Calculated properties

Task: estimate the GGA-PBEsol result for MgHg2BeTe4 [P-4m2].
Answer: unit-cell volume 245.8 Å³ and number of formula units Z 1

Task: estimate the r²SCAN result for AgMnCl3 [Cmcm].
Answer: unit-cell volume (20 atoms) 422.0 Å³

Task: estimate the GGA-PBEsol result for Ti8CuAgZn2 [I4/mmm].
Answer: unit-cell volume 377.4 Å³ and number of atoms in the cell 24

Task: estimate the r2SCAN+rVV10 result for MgZrCo [Cmcm].
Answer: unit-cell volume 218.5 Å³ and number of formula units Z 4

Task: estimate the r2SCAN+rVV10 result for Mo3Se3Br [R-3].
Answer: unit-cell volume (hexagonal axes, Z = 6) 927.8 Å³ and volume per atom 22.09 Å³

Q: What does r²SCAN give for Sn4SO7 [R3]?
A: The unit-cell volume (hexagonal axes, 36 atoms) is 435.8 Å³.

Task: estimate the r2SCAN+rVV10 result for CsTl2VO4 [I-42m].
Answer: unit-cell volume 324.6 Å³ and number of atoms in the cell 16

Task: estimate the HSE result for ordered Mg0.5Hg0.25Zn0.25S [P3m1].
Answer: unit-cell volume (8 atoms) 182.3 Å³

Q: What does GGA-PBEsol give for Ti2NbTe4 [C2/m]?
A: The unit-cell volume (Z = 2) is 321.7 Å³.

Q: What does r2SCAN+SOC give for Pd3Pt5B4 [Cm]?
A: The unit-cell volume is 310.6 Å³ and the number of formula units Z is 2.

Task: estimate the r2SCAN+rVV10 result for Ba2SiTe2S2 [P2_1/m].
Answer: unit-cell volume 439.0 Å³, number of atoms in the cell 14 and volume per atom 31.36 Å³

Task: estimate the r²SCAN result for LiMgIrH6 [F-43m].
Answer: unit-cell volume (36 atoms) 287.6 Å³

Q: What does r2SCANh give for GdPd [Cmcm]?
A: The unit-cell volume is 183.4 Å³, the number of atoms in the cell is 8 and the volume per atom is 22.93 Å³.

Task: estimate the LDA result for SeO2 (selenium dioxide) [Pmc2_1].
Answer: unit-cell volume (12 atoms) 157.0 Å³

Task: estimate the r²SCAN result for ordered LiMgHg0.5Cd2.5 [P4mm].
Answer: unit-cell volume 197.2 Å³, number of atoms in the cell 10 and volume per atom 19.72 Å³

Q: What does r²SCAN give for Pt4Zn7Ga [P-1]?
A: The unit-cell volume is 178.2 Å³ and the number of formula units Z is 1.

Q: What does r²SCAN give for RhIrCuGa [F-43m]?
A: The unit-cell volume is 211.2 Å³ and the number of formula units Z is 4.

Task: estimate the r²SCAN result for Ba6Si2Sb [Immm].
Answer: unit-cell volume 1480 Å³ and number of atoms in the cell 36

Q: What does GGA-PBEsol give for Cd3SnSe4 [P4/mmm]?
A: The unit-cell volume (Z = 1) is 186.2 Å³ and the volume per atom is 23.28 Å³.

Task: estimate the PET-MAD-S 1.6 (machine-learned potential) result for LaBi (lanthanum bismuthide) [Fm-3m].
Answer: unit-cell volume 294.8 Å³ and number of formula units Z 4

Task: estimate the PET-OMAD-S (machine-learned potential) result for ordered Cd0.4Hg0.2Zn0.4Se0.2S0.8 [Cm].
Answer: unit-cell volume (20 atoms) 462.1 Å³

Q: What does GGA-PBEsol give for YGaPb [P-62m]?
A: The unit-cell volume is 216.2 Å³, the number of formula units Z is 3 and the volume per atom is 24.03 Å³.

Q: What does GGA-PBEsol give for YbZn2Sb2 [P-3m1]?
A: The unit-cell volume is 121.5 Å³ and the number of atoms in the cell is 5.

Task: estimate the GGA-PBEsol result for CoPt5 [P-62m].
Answer: unit-cell volume 87.17 Å³, number of formula units Z 1 and volume per atom 14.53 Å³

Q: What does r²SCAN give for Ba2RuPbS6 [P4/mmm]?
A: The unit-cell volume is 252.6 Å³ and the number of atoms in the cell is 10.

Q: What does PET-OMAD-S (machine-learned potential) give for KAu4SnGe [Ima2]?
A: The unit-cell volume is 616.7 Å³, the number of atoms in the cell is 28 and the volume per atom is 22.02 Å³.

Task: estimate the r²SCAN result for Sc4BiSbS2 [C2/c].
Answer: unit-cell volume 711.9 Å³ and number of formula units Z 4

Task: estimate the rVV10 result for 3R-niobium disulfide [R3m].
Answer: unit-cell volume (hexagonal axes) 180.0 Å³ and number of formula units Z 3

Q: What does LDA give for MgZn3Se3Te [Pmm2]?
A: The unit-cell volume is 190.4 Å³ and the number of formula units Z is 1.

Q: What does r²SCAN give for NbRhCoCu [F-43m]?
A: The unit-cell volume is 212.6 Å³, the number of formula units Z is 4 and the volume per atom is 13.29 Å³.

Q: What does SevenNet-l3i5 (machine-learned potential) give for YAlO2S [P4mm]?
A: The unit-cell volume (Z = 1) is 73.67 Å³.

Q: What does r²SCAN give for TiCo5 [Cmmm] (remark: doubtful)?
A: The unit-cell volume is 137.0 Å³ and the number of formula units Z is 2.